Simulation summary

Formula	Symmetry	System	Functional	Remark	Result
InMgTm	#189	-	r2SCAN meta-GGA	-	plasma frequency along the a axis 1.8 eV; c-axis plasma frequency 2.6 eV
BiCaBaH	#129	-	r2SCAN+rVV10 shifted to the HSE06 gap	-	computed absorption onset relative to the band gap 0.11 eV; E_onset (direct absorption, α = 10/μm) 2.20 eV; linear absorption coefficient (direct transitions, 589 nm) 6.9 per μm; η_max of an ideal 0.5 μm thick solar cell (direct transitions only) 27.2 %
BiGa2As	#122	-	r2SCAN+rVV10	-	R(450 nm) 40 %; R(550 nm) 43 %; R(633 nm) 46 %; R(650 nm) 47 %
Ga3Zr3Hf2	#193	-	r2SCAN meta-GGA	-	average QTAIM atomic volume of Hf 16.5 Å³; average QTAIM atomic volume of Zr 18.4 Å³; average QTAIM atomic volume of Ga 24.1 Å³
Ba2S3	#109	-	r2SCAN + spin-orbit coupling	-	undoped Seebeck coefficient α at 900 K (scattering rate ∝ DOS) -512 uV/K
CdHg2Se3	#9	hole-type charge carriers	r2SCAN + spin-orbit coupling	The undoped crystal's own electrons and holes change the coefficient by 10 μV/K or more up to 10¹⁹ per cm³ at 300 K, up to 10²⁰ at 600 K and up to 10²⁰ at 900 K, and the second set's often at heavier doping and lower temperature too. Those values, of which some even have their sign reversed, hang on the gap, and on giving electrons and holes the same relaxation time. r2SCAN can close a real gap	S (600 K, doping 1e+18 cm⁻³) -57 uV/K; S (600 K, doping 1e+19 cm⁻³) 31 uV/K; S (600 K, doping 1e+20 cm⁻³) 198 uV/K; S (600 K, doping 1e+21 cm⁻³) 92 uV/K
Co2CaP2	#164	-	r2SCAN meta-GGA	-	interband contribution to ε2 at 0.5 eV 29; interband contribution to ε2 at 0.75 eV 29; interband contribution to ε2 at 1 eV 7.0; interband contribution to ε2 at 1.25 eV 9.6; interband contribution to ε2 at 1.5 eV 17; interband contribution to ε2 at 2 eV 16
Pt9Mn2Ti	#123	-	r2SCAN meta-GGA	-	Fermi-level density of states g(EF) in the presence of SOC 0.79 per eV per atom; atomization energy per atom with SOC 5.43 eV atom⁻¹
ordered Zr0.5Ti0.5N	#166	-	r2SCAN meta-GGA	-	temperature coefficient of resistance (TCR) at room temperature 0.42 % per K; resistivity ρ at T = 77 K 1.8 μΩ cm; 300 K resistivity of a 8 nm line along the most conductive of the three axes 28 μΩ cm; 300 K current-weighted mean free path of conduction electrons 3.7 nm; transport relaxation time τtr (Drude model, 300 K) 4.4 fs; κel at room temperature from the Wiedemann–Franz relation 37 W m-1 K-1
Sc4Ir7Si6	Im-3m	-	PBEsol + spin-orbit coupling	-	electrical resistivity at 300 K 62.0 μΩ cm
CuNaKAsS4	#82	-	r2SCAN meta-GGA	-	ε∞ (r2SCAN) 5.72
Ag2Mg5Sc4	#10	-	r2SCAN meta-GGA	elastically unstable	elastic constant C46 -8.9 GPa
NiSi2B29As31	#8	-	r2SCAN meta-GGA	-	average volume per atom 14.0 A^3/atom
Rh9MoSc2	#123	-	r2SCAN meta-GGA	-	volume-specific absorption cross-section σ_abs/V of a small sphere in H₂O (400–700 nm) 9.5 μm²/μm³; volume-specific absorption cross-section σ_abs/V of a small sphere in H₂O (700–1350 nm) 2.6 μm²/μm³
tetragonal CuInSe2(103)/tetragonal CuAlSe2(103), coincidence cell 2	-	-	r2SCAN+rVV10	not checked against measurements	valence band offset of CuInSe2 with respect to CuAlSe2 0.15 eV; conduction band offset of CuInSe2 with respect to CuAlSe2 -1.35 eV
Be4KP3	#166	(0001) facet	r2SCAN meta-GGA	-	specific surface energy 0.63 J/m2
cubic BAs	F-43m	Si on As's site next to a vacancy of As	HSE06 hybrid DFT	Si_As–v_As(0) can rearrange into a lower defect; v_As(+1) can rearrange into a lower defect	Eb ((Si_As-V_As)⁰ from Si_As⁻¹ + V_As⁺¹, energy cost of separating the pair) 0.47 eV
VRa2S4	#11	-	r2SCAN+rVV10 shifted to the HSE06 gap	-	refractive index in the long-wavelength limit 2.25; optical dielectric constant 5.05; optical constant n at 589 nm 2.34; static electronic birefringence 0.098; birefringence at a wavelength of 589 nm 0.151; E_onset (direct absorption, α = 1/μm) 1.97 eV
SnAg2BaGe	#129	-	r2SCAN meta-GGA	-	per-atom electron population of the occupied Ba(5p) states 6.0; occupied Ba 5p band center relative to the Fermi level -13.50 eV; per-atom electron population of the occupied Ag(4d) states 9.8; occupied Ag 4d band center relative to the Fermi level -4.98 eV; per-atom electron population of the occupied Sn(5s) states 1.6; occupied Sn 5s band center relative to the Fermi level -7.07 eV
GaAg2BS4	#82	-	r2SCAN meta-GGA	-	rate of change of the top mode's frequency with pressure 10.0 cm-1/GPa; mode Grüneisen parameter γ of the highest optical phonon 1.34; lowest Grüneisen parameter among modes from 50 cm-1 upward 0.63; bulk modulus (K) 81 GPa
SnRu2Cr	#166	-	DFT-LDA	-	density of states N(E) averaged over approximately EF ± 0.4 eV 0.677 states/eV per atom; max. atomic spin moment ms 2.158 Bohr magnetons
F-43m NbRuSb(100) on I4/mcm SrS2(001)	-	-	r2SCAN+rVV10	-	work of separation 3.01 J/m2; shortest nearest-neighbor distance across the interface 2.44 angstrom; interface dipole -2.03 eV
Mg4In2N	I41/amd	-	r2SCAN meta-GGA	-	root-mean-square displacement of Mg along one axis at 0 K 0.060 angstrom; root-mean-square displacement of In along one axis at 0 K 0.040 angstrom; root-mean-square displacement of N along one axis at 0 K 0.058 angstrom
Tm3CaHO2F6	#11	-	r2SCAN meta-GGA	-	crystallographic density Dx 6.86 g/cm3
MnMoVTi	#99	-	r2SCAN meta-GGA	-	electric field gradient Vzz at Mn -1.97 ×10²¹ V/m²; Mn quadrupolar asymmetry parameter ηQ 0.00; magnitude of e²qQ/h at the Mn site 15.7 MHz; highest ν_NQR(Mn) 4.70 MHz
BaZnSe2O8	#148	-	r2SCAN meta-GGA	-	E above hull 23 meV atom⁻¹; E_coh per atom 4.04 eV atom⁻¹; crystallographic density Dx 4.91 g/cm3
Pt4Ca3Sr2	#14	-	r2SCAN meta-GGA	-	average QTAIM charge of Sr 1.35 e; average QTAIM charge of Ca 1.35 e; average QTAIM charge of Pt -1.68 e
NiFe5Si2	#115	-	r2SCAN meta-GGA	-	CIELAB lightness L* 78; a* coordinate in CIELAB color space 2; b* value 0.00; C*ab 2
KTlBiH	P3m1	-	r2SCAN50	doubtful	computed direct gap Eg,dir 1.798 eV
La2Ni4CuB4	C2/m	-	r2SCAN meta-GGA	-	elastic constant C44 61.9 GPa; elastic constant C55 43.3 GPa; elastic constant C66 106 GPa; elastic constant C15 16.1 GPa; elastic constant C25 -3.7 GPa; elastic constant C35 2.2 GPa
Zn14CdMnGe16As24P8	#1	-	r2SCAN meta-GGA	-	average volume per atom 22.1 A^3/atom
BiRe2O6	C2/c	-	r2SCAN meta-GGA	-	unscreened Drude plasma frequency ħω_p 2.42 eV; smallest eigenvalue of the unscreened plasma frequency tensor 0.75 eV; lowest volume plasmon energy Ep 11.46 eV; solar absorptance at zero transmittance 64 %; T_lum (film thickness 10 nm) 67 %; spectral width of the indefinite-permittivity range 0.25 eV